Simulation summary

DFT (r2SCAN) run on K1 Mg1 P1 in P4/nmm, no. 129 finished: formation energy relative to the convex hull = 0.0 meV/atom, cohesive energy Ec = 2.79 eV per atom, ρ = 2.09 g/cm³
DFT (r2SCAN) run on Ca1 Sn1 Sr1 in P21/m, no. 11 finished: formation energy relative to the convex hull = 19 meV/atom, cohesive energy Ec = 3.17 eV per atom, ρ = 3.87 g/cm³, formation enthalpy with spin-orbit coupling = -0.791 eV per atom
DFT (r2SCAN) run on Ga5 P3 Se3 in Pmm2, no. 25 finished: formation energy relative to the convex hull = 6 meV/atom, cohesive energy Ec = 3.50 eV per atom, ρ = 4.58 g/cm³
DFT (r2SCAN) run on PbU2S5 in P21/c finished: formation energy relative to the convex hull = 0.0 meV/atom, cohesive energy Ec = 5.11 eV per atom, ρ = 7.52 g/cm³, formation enthalpy with spin-orbit coupling = -1.509 eV per atom; vs measured: PbU2S5 (orthorhombic): density = 7.75 g/cm³ (calculated from X-ray cell)
DFT (r2SCAN) run on Al1 F1 O1 in P21/c, no. 14 finished: formation energy relative to the convex hull = 59 meV/atom, cohesive energy Ec = 5.94 eV per atom, ρ = 3.24 g/cm³
DFT (r2SCAN) run on Tb3NS3 in Pnma (remark: 4f levels left out) finished: formation energy relative to the convex hull = 3 meV/atom, ρ = 6.56 g/cm³
r2SCAN+U run on Cd1 Ga1 O5 W1 in C2/c, no. 15 finished: formation energy relative to the convex hull = 69 meV/atom, ρ = 6.95 g/cm³
r2SCAN+rVV10 run on Br9 Mg2 Rb3 Sn1 in P-3m1, no. 164 finished: formation energy relative to the convex hull = 44 meV/atom, cohesive energy Ec = 3.16 eV per atom, ρ = 3.90 g/cm³, formation enthalpy with spin-orbit coupling = -1.628 eV per atom